{"compound": "rhombohedral Fr2Cu3O4", "space_group": "R-3m, rhombohedral", "method": "r²SCAN", "unit cell volume (hexagonal axes) [Å³]": 536.2, "number of formula units Z": 3}
{"compound": "trigonal SbGa2AlN4", "space_group": "P3m1, trigonal", "method": "PBEsol", "volume of the conventional unit cell (8 atoms) [Å³]": 100.3}
{"compound": "tetragonal InZn2", "space_group": "I4/mmm, tetragonal", "method": "PET-OMat-S (machine-learned potential)", "volume of the unit cell (Z = 2) [Å³]": 116.4, "volume per atom [Å³]": 19.40}
{"compound": "V2GaSi", "space_group": "P63/mmc", "method": "r²SCAN", "volume of the conventional unit cell [Å³]": 119.8, "number of formula units Z": 2}
{"compound": "hexagonal scandium monosulfide", "space_group": "P-6m2, hexagonal", "method": "r²SCAN", "cell volume (2 atoms) [Å³]": 36.40}
{"compound": "Hg2Zn2S3Te", "space_group": "P3m1", "method": "r²SCAN", "unit cell volume [Å³]": 197.9, "number of formula units Z": 1}
{"compound": "orthorhombic SrAuScTe3", "space_group": "Pnma, orthorhombic", "method": "r2SCAN+rVV10", "unit cell volume [Å³]": 687.6, "number of atoms in the cell": 24}
{"compound": "rhombohedral ordered ZnGa0.5Al1.5O4", "space_group": "R-3m, rhombohedral", "method": "PBE", "unit cell volume (hexagonal axes, 42 atoms) [Å³]": 421.2, "volume per atom [Å³]": 10.03}